DFT results

Crystal	Symmetry	Functional	Remark	ΔE_mix vs. Fm-3m Pd and Fm-3m Rh [meV atom⁻¹]
Pd3Rh	Pm-3m	DFT-LDA	doubtful: it includes the strain energy of another functional's geometry	74.67